Simulation summary

Q: What does DFT (r2SCAN) give for La₂Th (I4/mmm, no. 139)?
A: The E_form is 0.00 eV per atom.

Task: estimate the DFT (r2SCAN) result for GaSr₈Zn₂ (C2/m, no. 12).
Answer: E_form -0.12 eV per atom